YGaCl4 (space group C2/c)
functional: r²SCAN+rVV10
field gradient Vzz (Y): -4.38 ×10²¹ V/m²
field gradient's asymmetry (Y): 0.32
field gradient Vzz (Ga): -2.84 ×10²¹ V/m²
field gradient's asymmetry (Ga): 0.34
quadrupole coupling size (Ga): 11.7 MHz
highest NQR line (Ga): 5.98 MHz

tetragonal CaYMgAl (space group P4mm, tetragonal)
functional: r2SCAN meta-GGA
field gradient Vzz (Mg): 0.66 ×10²¹ V/m²
field gradient's asymmetry (Mg): 0.00
quadrupole coupling size (Mg): 3.20 MHz
highest NQR line (Mg): 0.960 MHz
field gradient Vzz (Al): -1.01 ×10²¹ V/m²
field gradient's asymmetry (Al): 0.00

orthorhombic Sr₂CaRh₂ (space group Immm, orthorhombic)
functional: r2SCAN meta-GGA
field gradient Vzz (Sr): -2.71 ×10²¹ V/m²
field gradient's asymmetry (Sr): 0.82
quadrupole coupling size (Sr): 20.0 MHz
highest NQR line (Sr): 3.14 MHz
field gradient Vzz (Ca): 4.91 ×10²¹ V/m²
field gradient's asymmetry (Ca): 0.59

tetragonal La₂RhPt₄Ga₃ (space group P4̄m2, tetragonal)
functional: r2SCAN meta-GGA
field gradient Vzz (La): 4.21 ×10²¹ V/m²
quadrupole coupling size (La): 21.0 MHz
highest NQR line (La): 4.46 MHz
field gradient Vzz (Rh): -4.72 ×10²¹ V/m²
field gradient's asymmetry (Rh): 0.00

hexagonal Pa₃Ru₂RhGa₃ (space group P6̄2m, hexagonal)
functional: r2SCAN meta-GGA
field gradient Vzz (Ru): 16.2 ×10²¹ V/m²
field gradient's asymmetry (Ru): 0.00
quadrupole coupling size (Ru): 180 MHz
highest NQR line (Ru): 54.1 MHz
field gradient Vzz (Rh): -0.69 ×10²¹ V/m²
field gradient's asymmetry (Rh): 0.00

Zr2RuGe2 (space group C2/m)
functional: r2SCAN meta-GGA
field gradient Vzz (Ru): 5.19 ×10²¹ V/m²
field gradient's asymmetry (Ru): 0.14
quadrupole coupling size (Ru): 57.7 MHz
highest NQR line (Ru): 17.2 MHz

orthorhombic LaNiCu₂Zn (space group Imm2, orthorhombic)
functional: r2SCAN meta-GGA
field gradient Vzz (La): 3.14 ×10²¹ V/m²
field gradient's asymmetry (La): 0.15
quadrupole coupling size (La): 15.6 MHz
highest NQR line (La): 3.34 MHz
field gradient Vzz (Ni): -3.33 ×10²¹ V/m²
field gradient's asymmetry (Ni): 0.17

Na2Cd2Se2S (space group C2/m)
functional: r²SCAN+rVV10
field gradient Vzz (Na): 1.29 ×10²¹ V/m²
field gradient's asymmetry (Na): 0.20
quadrupole coupling size (Na): 3.26 MHz
highest NQR line (Na): 1.64 MHz
field gradient Vzz (Cd): -3.27 ×10²¹ V/m²
field gradient's asymmetry (Cd): 0.14

tetragonal CaSc₂AlO (space group P4/mmm, tetragonal)
functional: r2SCAN meta-GGA
field gradient Vzz (O): -1.77 ×10²¹ V/m²
field gradient's asymmetry (O): 0.00
quadrupole coupling size (O): 1.09 MHz
highest NQR line (O): 0.328 MHz

orthorhombic Y₃MgC₃ (space group Pmma, orthorhombic)
functional: r²SCAN+rVV10
field gradient Vzz (Mg): -2.70 ×10²¹ V/m²
field gradient's asymmetry (Mg): 0.06
quadrupole coupling size (Mg): 13.0 MHz
highest NQR line (Mg): 3.90 MHz

C3H4EuN4O3 (space group P21/c)
functional: r²SCAN+rVV10
field gradient Vzz (Eu): -9.42 ×10²¹ V/m²
field gradient's asymmetry (Eu): 0.82
quadrupole coupling size (Eu): 206 MHz
highest NQR line (Eu): 56.0 MHz

orthorhombic RbCuPdF₅ (space group Imma, orthorhombic)
functional: r²SCAN+U
field gradient Vzz (Rb): 5.18 ×10²¹ V/m²
field gradient's asymmetry (Rb): 0.57
quadrupole coupling size (Rb): 16.7 MHz
highest NQR line (Rb): 8.80 MHz
field gradient Vzz (Cu): 29.8 ×10²¹ V/m²
field gradient's asymmetry (Cu): 0.05